| Formula | Symmetry | Method | min(CBO, VBO) with respect to rutile TiO2 (HSE06) [eV] | HSE06 hole injection barrier from rutile TiO2 [eV] | Electron barrier height Φ_e from rutile-phase TiO2 at the lowest-energy face calculated with HSE06 [eV] |
|---|---|---|---|---|---|
| orthorhombic Cd(NO3)(OH)·H2O(010) slab | Pbca | band alignment (HSE06, as a correction to r²SCAN+rVV10) | 0.26 | 0.26 | 1.64 |